Task: estimate the DFT-r2SCAN result for FeNiZn2 (#123).
Answer: spontaneous magnetization 0.61 T and Fermi-level spin polarization -28 %

Task: estimate the DFT-r2SCAN result for ScFe2Ge2 (I4/mmm).
Answer: spontaneous magnetization 0.79 T and Fermi-level spin polarization -14 %

Q: What does r2SCAN+U give for Cr2SiO6 (#58)?
A: The spontaneous magnetization is 0.55 T and the Fermi-level spin polarization is 100 %.

Task: estimate the DFT-r2SCAN result for FeNp2N3 (Immm).
Answer: spontaneous magnetization 0.66 T and Fermi-level spin polarization 71 %

Q: What does r2SCAN+U give for Cs2NaNiF6 (C2/m)?
A: The spontaneous magnetization is 0.070 T.

Q: What does r2SCAN+U give for BaFe2F7 (#14)?
A: The spontaneous magnetization is 0.086 T.

Q: What does r2SCAN+rVV10 give for NaLiPaBr6 (#163)?
A: The spontaneous magnetization is 0.043 T.

Task: estimate the DFT-r2SCAN result for AmSF (#129).
Answer: spontaneous magnetization 1.32 T and Fermi-level spin polarization 100 %

Task: estimate the DFT-r2SCAN result for RbNp(AsO4)2 (R-3).
Answer: spontaneous magnetization 0.11 T

Task: estimate the r2SCAN+rVV10 result for Ba8Pd2As (#2).
Answer: spontaneous magnetization 0.015 T and Fermi-level spin polarization 18 %

Task: estimate the DFT-r2SCAN result for Y3Ni7Pd2 (#166).
Answer: spontaneous magnetization 0.094 T and Fermi-level spin polarization -36 %

Q: What does r2SCAN+rVV10 give for Gd4Sb3 (I-43d)?
A: The spontaneous magnetization is 1.82 T and the Fermi-level spin polarization is 100 %.

Task: estimate the DFT-r2SCAN result for Y6NiAs2 (#189).
Answer: spontaneous magnetization 0.24 T and Fermi-level spin polarization 56 %

Q: What does DFT-r2SCAN give for CeOsGeH2 (Cmcm)?
A: The spontaneous magnetization is 0.15 T and the Fermi-level spin polarization is 58 %.

Task: estimate the DFT-r2SCAN result for Sr3LaAl3TaO12 (#38).
Answer: spontaneous magnetization 0.050 T and Fermi-level spin polarization -79 %

Q: What does r2SCAN+U give for VSi2O6 (#15)?
A: The spontaneous magnetization is 0.11 T.